Computed values

| formula | symmetry | functional | result |
|---|---|---|---|
| Cs2Se3 | Cmc21 | PBE | unit cell volume (20 atoms) 816.0 Å³ |
| Nb2TaW6 | C2/m | PBEsol | unit cell volume (18 atoms) 291.5 Å³; volume per atom 16.20 Å³ |
| Heusler InMnAu2 | - | PBEsol | unit cell volume 276.7 Å³; number of atoms in the cell 16 |
| 1T-HfSe2 | P-3m1 | PET-MAD-S 1.6+D3(BJ) (machine-learned potential) | unit cell volume 75.42 Å³; number of atoms in the cell 3 |
| WTiCSi | R3m, no. 160 | PBEsol | unit cell volume (hexagonal axes, 12 atoms) 153.8 Å³ |
| ScIn2B2N5 | R3m | PET-OMat-S (machine-learned potential) | unit cell volume (hexagonal axes, Z = 3) 349.5 Å³ |
| NiGa2 | Immm, no. 71 | r2SCAN | unit cell volume (Z = 6) 260.6 Å³ |
| TlGeSbCl6 | P312 | OFR2 | unit cell volume (9 atoms) 274.2 Å³ |
| Cs4Na2AsP | P-6m2 | PBEsol | unit cell volume 303.1 Å³; number of formula units Z 1 |
| MgTi2Au | I4/mmm, no. 139 | r2SCAN | unit cell volume 277.8 Å³; number of atoms in the cell 16 |
| BaCdPCl | R3m, no. 160 | PET-MAD-S 1.6+D3(BJ) (machine-learned potential) | unit cell volume (hexagonal axes) 343.9 Å³; number of formula units Z 3 |
| MoTe2 | P63mc | r2SCAN+rVV10 | unit cell volume (Z = 2) 152.4 Å³; volume per atom 25.41 Å³ |
| potassium tetrachloroborate (KBCl4) | I-42m, no. 121 | r2SCAN+rVV10 | unit cell volume 313.7 Å³; number of formula units Z 2 |
| AuGaSSe | Cm, no. 8 | PBE+D3(BJ) | unit cell volume 171.0 Å³; number of formula units Z 2 |
| Ti3W2ReSi12 | P2 | r2SCAN | unit cell volume (18 atoms) 242.8 Å³; volume per atom 13.49 Å³ |
| hcp cadmium metal | P63/mmc, no. 194 | PBE | unit cell volume (2 atoms) 45.61 Å³ |
| C2H3AgN6O2 | P21/c, no. 14 | r2SCAN+rVV10 | unit cell volume (56 atoms) 542.6 Å³ |
| ScAl2BAs4 | P3m1, no. 156 | PBE | unit cell volume (Z = 1) 178.4 Å³ |
| Li2Cd3SiTe6 | P1, no. 1 | r2SCAN | unit cell volume 370.0 Å³; number of atoms in the cell 12 |
| Cr9CoIr2 | Immm, no. 71 | PBEsol | unit cell volume 280.1 Å³; number of formula units Z 2 |
| FeNi | R-3m | PW91 | unit cell volume (hexagonal axes) 67.95 Å³; number of formula units Z 3; volume per atom 11.33 Å³ |
| KZnScTe3 | Cmcm, no. 63 | r2SCAN | unit cell volume (Z = 4) 753.8 Å³; volume per atom 31.41 Å³ |
| NbMo2Pt2Ga6 | Cm, no. 8 | HSE06 | unit cell volume (Z = 2) 340.3 Å³ |
| Pd3Al | I4/mcm, no. 140 | PBEsol | unit cell volume 228.6 Å³; number of atoms in the cell 16 |
| Ti4N5 | I4/m, no. 87 | GFN1-xTB (tight binding) | unit cell volume (Z = 2) 168.9 Å³ |
| BiMgO2Br | Cmcm, no. 63 | HSE06 | unit cell volume 371.2 Å³; number of atoms in the cell 20 |
| HgBe31Te32 | P-43m, no. 215 | r2SCAN | unit cell volume (64 atoms) 1475 Å³; volume per atom 23.05 Å³ |
| InB3N3As | P3m1, no. 156 | PET-OMAD-S (machine-learned potential) | unit cell volume (8 atoms) 99.10 Å³ |
| GeBiSbTe4 | I-4m2 | PET-MAD-S 1.6 (machine-learned potential) | unit cell volume (Z = 2) 457.0 Å³ |
| Cu2OsSbO6 | R-3, no. 148 | r2SCAN+U | unit cell volume (hexagonal axes) 321.9 Å³; number of formula units Z 3 |
| rock-salt uranium antimonide | - | PBEsol | unit cell volume (Z = 4) 226.1 Å³ |
| BaCuGaP2 | I-4m2, no. 119 | PBEsol | unit cell volume 197.1 Å³; number of atoms in the cell 10 |